Within PET-MAD (a learned potential that was trained on r2SCAN), at its own relaxed structure and not DFT's, Ga3Sc5 (P6_3/mcm, No. 193) is found to have a cell volume V of 339.0 Å³, a number of atoms in the cell of 16 and a volume per atom of 21.19 Å³. Within PBEsol, AgNiPCl (R3m) is found to have a volume of the conventional unit cell (hexagonal axes) of 195.9 Å³, a number of formula units Z of 3 and a volume per atom of 16.32 Å³. Within r²SCAN, ScNi6Bi (P4/mmm) is found to have a volume of the conventional unit cell (8 atoms) of 103.8 Å³ and a volume per atom of 12.98 Å³. V3Ni (Pm-3n) was studied in r2SCAN+rVV10, where its volume of the conventional unit cell (8 atoms) equals 98.84 Å³. Within PBEsol, SnHf3Zn4O12 (P-1, No. 2) is found to have a volume of the conventional unit cell (20 atoms) of 222.5 Å³ and a volume per atom of 11.13 Å³. Within CHGNet 0.3.0 (machine-learned potential), YGe2TaO8 (I-4m2, No. 119) is found to have a conventional cell volume of 295.2 Å³ and a number of formula units Z of 2. Within PET-OMat-S (machine-learned potential), Au2AgIn (Pmm2) is found to have a volume of the conventional unit cell of 76.57 Å³ and a number of atoms in the cell of 4. KNa2AuO2 (Pnnm) was studied in r²SCAN, where its unit cell volume (Z = 2) equals 214.4 Å³. Within r2SCAN+rVV10, TaCsI6 (P-31c, No. 163) is found to have a unit cell volume of 789.3 Å³ and a number of atoms in the cell of 16. MgPd6Sn (P4/mmm) was studied in r²SCAN, where its cell volume V (8 atoms) equals 125.0 Å³. In2PAs (Pmm2, No. 25) was studied in GFN1-xTB (tight binding), where its volume of the unit cell equals 109.0 Å³, its number of atoms in the cell equals 4 and its volume per atom equals 27.25 Å³. Within PBE, BaCsI3 (Pm-3m, No. 221) is found to have a unit cell volume of 312.6 Å³ and a number of formula units Z of 1. Within r2SCAN+rVV10, WZnPbCaO6 (Pc, No. 7) is found to have a unit cell volume of 242.8 Å³ and a number of formula units Z of 2. Within PBEsol, Ge6SSe4Te (P3m1, No. 156) is found to have a unit-cell volume of 266.1 Å³ and a number of atoms in the cell of 12. Within PBEsol, Zn4Au4Pt (I4/mmm, No. 139) is found to have a unit cell volume of 276.1 Å³ and a number of atoms in the cell of 18. Within r²SCAN, Au2Ti (I4/mmm, No. 139) is found to have a volume of the conventional unit cell (Z = 2) of 101.2 Å³. Within MACE-MPA-0 (machine-learned potential), HgTl2GeTe4 (I-42m, No. 121) is found to have a cell volume V of 540.3 Å³ and a number of formula units Z of 2. Within r2SCAN+rVV10, MnLiRbTe2 (I-4m2, No. 119) is found to have a unit cell volume of 300.8 Å³ and a number of atoms in the cell of 10. Within PET-MAD-S 1.6 (machine-learned potential), VNb2HfC4 (P4/mmm, No. 123) is found to have a unit-cell volume of 88.17 Å³ and a number of formula units Z of 1. Within r2SCAN+U+rVV10, CrSiF6 (P-1) is found to have a cell volume of 90.08 Å³, a number of atoms in the cell of 8 and a volume per atom of 11.26 Å³. SrRh2Cu3 (P6/mmm) was studied in r²SCAN, where its unit-cell volume (Z = 1) equals 97.14 Å³. thallium(I) metavanadate (Pbcm, No. 57) was studied in r²SCAN, where its unit-cell volume (Z = 4) equals 333.2 Å³. Within PET-OMAD-S (machine-learned potential), SiSn (C2/c, No. 15) is found to have a unit-cell volume of 423.5 Å³ and a number of formula units Z of 8. Within r2SCAN+U+rVV10, CsBaFe2Br8 (P1) is found to have a cell volume of 431.8 Å³ and a number of formula units Z of 1.